DFT results

ScAlWO6 [P-31c, No. 163]
functional: DFT (r2SCAN)
volume of the unit cell: 193.1 Å³
number of formula units Z: 2

BST50 (BaSrTi2O6) [Pmm2, No. 25]
functional: DFT (LDA)
cell volume V (10 atoms): 119.3 Å³

MgHg4SeTe4 [R3m, No. 160]
functional: DFT-PBEsol
volume of the conventional unit cell (hexagonal axes): 996.3 Å³
number of formula units Z: 3
volume per atom: 33.21 Å³

Sn3Si5 [P3m1, No. 156]
functional: GFN1-xTB (tight binding)
cell volume (8 atoms): 205.8 Å³